First-principles data

Formula & Space group & Theory & Remark & Total spin moment [μB/formula unit] \\
\hline
1T-vanadium diselenide & - & rVV10 & - & 0.78 \\
Co2Pd4Ni5 & C2/m & HSE06 & doubtful: the cells may be in different spin or electronic states, so their differences needn't come from the stated change & 10.26 \\